[a dielectric-dependent hybrid+SOC] strontium titanate–SrZrxGe1−xO3 (x = 0.25) heterointerface on a (001) Sr0.5Pb0.5TiO3 substrate: band offset VBM(SrTiO3) − VBM(SrZr0.25Ge0.75O3) = 0.255 eV, calculated energy gap of SrTiO3 = 3.439 eV, calculated energy gap of SrZr0.25Ge0.75O3 = 4.642 eV
[HSE06+SOC] In0.0625Al0.75Ga0.1875N–AlxGa1−xN (x = 0.3125) heterointerface on a (0001) GaN substrate (remark: this method failed a lab check: barrier for holes): band offset VBM(In0.0625Al0.75Ga0.1875N) − VBM(Al0.3125Ga0.6875N) = -0.209 eV
[a dielectric-dependent hybrid+SOC] SrZrxTi1−xO3 (x = 0.5)–SrSnxTi1−xO3 (x = 0.25) heterointerface on a (001) SrTiO3 substrate: band offset VBM(SrZr0.5Ti0.5O3) − VBM(SrSn0.25Ti0.75O3) = -0.172 eV, calculated energy gap of SrZr0.5Ti0.5O3 = 4.705 eV, calculated energy gap of SrSn0.25Ti0.75O3 = 3.813 eV
[HSE06+SOC] In0.0625Al0.4375Ga0.5N–gallium nitride heterointerface on a (0001) GaN substrate (remark: this method failed a lab check: barrier for holes): band offset VBM(In0.0625Al0.4375Ga0.5N) − VBM(GaN) = -0.286 eV
[HSE06+SOC] gallium nitride–In0.1875Al0.5625Ga0.25N heterointerface on a (0001) GaN substrate (remark: this method failed a lab check: barrier for holes): band offset VBM(GaN) − VBM(In0.1875Al0.5625Ga0.25N) = 0.195 eV
[HSE06+SOC] germanium–ZnxCd1−xS (x = 0.625) heterointerface on a (110) Ge substrate: band offset VBM(Ge) − VBM(Zn0.625Cd0.375S) = 2.019 eV, calculated energy gap of Ge = 0.716 eV, calculated energy gap of Zn0.625Cd0.375S = 2.563 eV
[a dielectric-dependent hybrid+SOC] lanthanum scandate–lead titanate heterointerface on a (001) KNbO3 substrate: band offset VBM(LaScO3) − VBM(PbTiO3) = -1.094 eV, calculated energy gap of LaScO3 = 6.197 eV, calculated energy gap of PbTiO3 = 2.359 eV
[a dielectric-dependent hybrid+SOC] β-Al0.75In0.5Ga0.75O3–β-Al0.5In0.25Ga1.25O3 heterointerface on a (001) β-Al0.75In0.5Ga0.75O3 substrate (remark: this method failed a lab check: barrier for holes): band offset VBM(β-Al0.75In0.5Ga0.75O3) − VBM(β-Al0.5In0.25Ga1.25O3) = -0.032 eV